HSE06+BSE gives BaSrYTaO6 in I-4, no. 82 a ground-state direct-exciton binding energy of 0.893 eV, an energy of the lowest optically active exciton of 4.748 eV and a RI at 589 nm (incl. excitons) of 2.110. HSE06+BSE predicts that RbK2H2F in I4/mmm (+1.5% biaxial strain in the (001) plane, other dimensions held) has a ground-state direct-exciton binding energy of 1.278 eV, an energy of the lowest optically active exciton of 3.643 eV and a RI at 589 nm (incl. excitons) of 1.821. HSE06+BSE predicts that SeO2 in Pmc21 (at 1 GPa) has a ground-state direct-exciton binding energy of 1.157 eV, an energy of the lowest optically active exciton of 4.402 eV and a RI at 589 nm (incl. excitons) of 2.142. When SeO2 (P42/mbc) at ambient pressure is measured, the refractive index is 1.76 (at 589 nm). G0W0+BSE gives Ba3Sc4O9 (barium scandium oxide) in R-3, no. 148 a ground-state direct-exciton binding energy of 0.556 eV and a RI at 589 nm (incl. excitons) of 2.188. HSE06+BSE gives CsLiSnBr2Cl4 in C2, no. 5 a ground-state direct-exciton binding energy of 2.078 eV and an energy of the lowest optically active exciton of 2.596 eV. HSE06+BSE gives PbB2O3F2 in P31m a ground-state direct-exciton binding energy of 0.853 eV, an energy of the lowest optically active exciton of 6.134 eV and a RI at 589 nm (incl. excitons) of 1.969. HSE06+BSE gives CsHgGaF6 in P312 a ground-state direct-exciton binding energy of 2.066 eV, an energy of the lowest optically active exciton of 3.789 eV and a RI at 589 nm (incl. excitons) of 1.569. G0W0+BSE predicts that a nanosheet of AgInP2Se6 in P-31c, no. 163 (1-layer) has a ground-state direct-exciton binding energy of 0.560 eV and an energy of the lowest optically active exciton of 2.342 eV.